First-principles data

C12H8CdN10S2 (Aea2) by r2SCAN+rVV10 → electron mass parallel to the a-axis 1.8 m_e, electron effective mass along c 1.8 m_e
Na2CuHgF8 (P-1) by r2SCAN → effective mass mn* for electrons 19° away from [10−1] 2.8 m_e, effective mass mn* for electrons 22° away from [1−11] 19 m_e
RbSn3Cl7 (C2/m) by r2SCAN+rVV10 → effective mass mn* for electrons 6° away from [101] 0.32 m_e, electron mass parallel to the b-axis 0.46 m_e, effective mass mn* for electrons 20° away from [10−1] 2.8 m_e
Rb2Pu3TiO12 (R-3m) by r2SCAN → me* (∥ ab) 27 m_e
RbGdBeTe3 (Cmcm) by r2SCAN+rVV10 → electron mass parallel to the a-axis 0.42 m_e, electron mass parallel to the b-axis 1.2 m_e, electron effective mass along c 1.2 m_e
CsUNbO6 (P2_1/c) by r2SCAN → electron mass parallel to the b-axis 18 m_e, electron effective mass along c 27 m_e
Na3AlBr6 (Cmc2_1) by r2SCAN+rVV10 → electron effective mass along c 0.37 m_e, electron mass parallel to the a-axis 0.41 m_e, electron mass parallel to the b-axis 0.43 m_e
Fr2SrF4 (I4/mmm) by r2SCAN → me* (∥ ab) 0.40 m_e, electron effective mass along c 0.46 m_e
BaBeBr4 (Pnna) by r2SCAN+rVV10 → electron mass parallel to the b-axis 1.1 m_e, electron effective mass along c 1.4 m_e, electron mass parallel to the a-axis 1.7 m_e
Li2VPN4 (I-4) by r2SCAN → me* (∥ ab) 1.4 m_e, electron effective mass along c 1.1 m_e
C16H10CdN4O4S2 (P-1) by r2SCAN+rVV10 → conduction-band effective mass 13° off the ac-plane normal 7.6 m_e, electron effective mass me* at 11° from a 21 m_e
NaPtPS4 (I4/mcm) by r2SCAN → me* (∥ ab) 1.0 m_e, electron effective mass along c 0.36 m_e
Rb2ThBr2Cl4 (I4/mmm) by r2SCAN+rVV10 → me* (∥ ab) 20 m_e, electron effective mass along c 19 m_e
KMgNpTe3 (P21/m) by r2SCAN+rVV10 → electron mass parallel to the b-axis 0.94 m_e, electron effective mass me* at 2° from a 1.0 m_e, electron effective mass along a direction 2° from the reciprocal axis c* 5.1 m_e
Er6NiI10 (P-1) by r2SCAN+rVV10 → electron effective mass at 9° from the b axis 0.58 m_e, effective mass mn* for electrons 9° away from [10−1] 0.61 m_e, effective mass mn* for electrons 26° away from [111] 1.3 m_e
C18H14O (P21) by r2SCAN+rVV10 → electron mass parallel to the b-axis 3.0 m_e, electron effective mass me* at 9° from a 4.1 m_e, electron effective mass along a direction 9° from the reciprocal axis c* 29 m_e
Cs2MgSn (Cmcm) by r2SCAN → electron effective mass along c 0.45 m_e, electron mass parallel to the a-axis 0.58 m_e, electron mass parallel to the b-axis 0.64 m_e
Sm6WO12 (R-3) by r2SCAN → me* (∥ ab) 14 m_e, electron effective mass along c 5.2 m_e
TlCuNpSe3 (Cmcm) by r2SCAN+rVV10 → electron effective mass along c 2.3 m_e, electron mass parallel to the a-axis 3.0 m_e, electron mass parallel to the b-axis 5.5 m_e
CuIn2Se3I (Cm) by r2SCAN+rVV10 → me* (5° from a*) 0.18 m_e, me* perpendicular to that axis 0.14 m_e
Sr2Ca3As4 (P21/c) by r2SCAN+rVV10 → electron mass parallel to the b-axis 0.51 m_e, electron effective mass at 4° from the c axis 0.68 m_e, me* (4° from a*) 6.7 m_e
Bi4(BO3)4(O2) (P-1) by r2SCAN → electron effective mass along c 3.6 m_e, me* (4° from a*) 29 m_e
Rb2CaMnI6 (R-3) by r2SCAN+U+rVV10 → me* (∥ ab) 3.7 m_e, electron effective mass along c 4.5 m_e
RhRuTaO6 (P4_2nm) by r2SCAN → me* (∥ ab) 6.8 m_e, electron effective mass along c 6.4 m_e
Ga4GeSb2Se (I-42m) by r2SCAN+rVV10 → me* (∥ ab) 0.087 m_e, electron effective mass along c 0.087 m_e
Ni2CoSbO6 (P1) by r2SCAN+U → effective mass mn* for electrons 7° away from [110] 6.7 m_e, effective mass mn* for electrons 7° away from [1−10] 18 m_e
C18H8N2 (P2_1/c) by r2SCAN+rVV10 → effective mass mn* for electrons 29° away from [101] 3.6 m_e, effective mass mn* for electrons 20° away from [10−1] 5.2 m_e, electron mass parallel to the b-axis 9.4 m_e
Sc4Ti3O12 (P1) by r2SCAN → electron effective mass at 19° from the c axis 2.6 m_e, electron effective mass me* at 13° from a 5.0 m_e, conduction-band effective mass 12° off the ac-plane normal 12 m_e
CsAc(HF2)2F2 (C2/c) by r2SCAN → me* (13° from a*) 0.49 m_e, me* perpendicular to that axis 0.50 m_e
RbBiF6 (R-3) by r2SCAN → me* (∥ ab) 1.3 m_e, electron effective mass along c 1.3 m_e
monoclinic Ca3SiO5 (Cm) by r2SCAN → electron effective mass at 13° from the c axis 0.51 m_e, electron mass parallel to the b-axis 0.53 m_e, me* (13° from a*) 0.54 m_e
KTiPSe5 (C2/m) by r2SCAN+rVV10 → electron mass parallel to the b-axis 0.65 m_e, electron mass parallel to the a-axis 4.3 m_e, effective mass of electrons along the ab-plane normal 44 m_e